Simulation summary

At the PET-MAD-S 1.6+D3(BJ) (machine-learned potential) level, KNO3 (R3m) shows a cell volume (hexagonal axes, Z = 3) of 216.1 Å³.
According to r2SCAN+U, Cu2MnTiO6 (P1) has a cell volume (10 atoms) of 100.9 Å³.
At the DFT-r2SCAN level, weberite-type Y₃TaO₇ (C222₁) shows a cell volume (Z = 4) of 585.6 Å³.
According to r2SCAN+rVV10, Rb2AgP (Cmcm) has a cell volume (Z = 4) of 485.9 Å³ and a volume per atom of 30.37 Å³.
At the DFT-r2SCAN level, Sc₃SbO₇ (R-3) shows a cell volume (hexagonal axes) of 751.7 Å³ and a number of atoms in the cell of 66.
At the DFT-HSE06 level, Al₄GeO₄ (Cmc2₁) shows a cell volume of 561.2 Å³, a number of atoms in the cell of 36 and a volume per atom of 15.59 Å³.
According to HSE12s, AuCu3-type ScPd₃ has a cell volume (Z = 1) of 62.99 Å³.
At the r2SCAN+U level, Mg14MnVO16 (P4/mmm) shows a cell volume of 303.4 Å³ and a number of formula units Z of 1.
At the MACE-MPA-0 (machine-learned potential) level, silicon(IV) oxide (P2₁2₁2₁) shows a cell volume (24 atoms) of 372.2 Å³.
At the r2SCAN+rVV10 level, GaCl₂I (C2/m) (remark: doubtful: it relaxed to a cell whose proportions differ from the given one's by over 8%) shows a cell volume of 537.3 Å³ and a number of atoms in the cell of 16.
According to DFT-r2SCAN, LiAg2PS4 (I-42m) has a cell volume of 340.3 Å³, a number of formula units Z of 2 and a volume per atom of 21.27 Å³.
According to DFT (LDA), tungsten tin selenide (WSnSe₄) (P-6m2) has a cell volume of 130.4 Å³ and a number of formula units Z of 1.
At the PET-OMat-S (machine-learned potential) level, manganese copper fluoride (Mn₃CuF₈) (P-42m) shows a cell volume (12 atoms) of 144.3 Å³.
At the PBE+U level, lithium lanthanum manganese fluoride (LiLaMn₂F₈) (I422) shows a cell volume (Z = 2) of 322.3 Å³.
At the DFT-r2SCAN level, Be₃CdS₃Se (R3m) shows a cell volume (hexagonal axes, Z = 3) of 419.4 Å³.
At the DFT-HSE06 level, SrI2 (P42/mnm) shows a cell volume (Z = 2) of 297.0 Å³ and a volume per atom of 49.50 Å³.
At the DFT-PBEsol level, AsNO (I2₁2₁2₁) shows a cell volume (Z = 4) of 180.9 Å³.
According to DFT-r2SCAN, silver tin phosphide (Ag₃Sn₅P₆) (I-42m) has a cell volume of 1319 Å³, a number of formula units Z of 4 and a volume per atom of 23.56 Å³.
According to r2SCAN+rVV10, KTlSr2Cl6 (R3) has a cell volume (hexagonal axes, 30 atoms) of 979.8 Å³.
At the PET-OMAD-S (machine-learned potential) level, SnCd₆SeTe₆ (Cm) (remark: doubtful) shows a cell volume (28 atoms) of 748.8 Å³.
According to DFT-r2SCAN, Ti2NbFe (P4/mmm) has a cell volume of 61.48 Å³ and a number of formula units Z of 1.
According to DFT-r2SCAN, Nb (Im-3m) has a cell volume of 36.02 Å³ and a number of atoms in the cell of 2.
At the DFT (LDA) level, tin platinum oxide (SnPtO₄) (Cmmm) shows a cell volume of 136.5 Å³ and a number of formula units Z of 2.
At the DFT-PBE level, ytterbium monoarsenide (Fm-3m) shows a cell volume of 196.1 Å³ and a number of atoms in the cell of 8.
At the DFT-PBEsol level, nickel monoboride (Cmcm) shows a cell volume of 62.72 Å³ and a number of atoms in the cell of 8.
At the DFT-PBEsol level, sodium tungsten oxide (Na₃W₂O₇) (Cmc2₁) shows a cell volume (Z = 4) of 582.2 Å³.
At the DFT-r2SCAN level, UPt6Cu (P4/mmm) shows a cell volume of 128.7 Å³, a number of atoms in the cell of 8 and a volume per atom of 16.09 Å³.
At the DFT-r2SCAN level, strontium silver phosphide (SrAg₂P₄) (I4/mmm) shows a cell volume of 306.7 Å³ and a number of formula units Z of 2.
According to DFT-r2SCAN, yttrium nitride (Y₄N₃) (Pm-3m) has a cell volume of 117.6 Å³, a number of formula units Z of 1 and a volume per atom of 16.80 Å³.
According to PET-OMat-S+D3(BJ) (machine-learned potential), yttrium scandium aluminum nitride (Y₂ScAlN₄) (R3m) has a cell volume (hexagonal axes) of 288.5 Å³, a number of atoms in the cell of 24 and a volume per atom of 12.02 Å³.
At the SevenNet-l3i5 (machine-learned potential) level, body-centered cubic molybdenum shows a cell volume (2 atoms) of 31.90 Å³.
At the DFT-PBEsol level, the Ba-Pd-Zn compound BaPdZn₃ (Pm-3m) shows a cell volume (5 atoms) of 114.4 Å³ and a volume per atom of 22.87 Å³.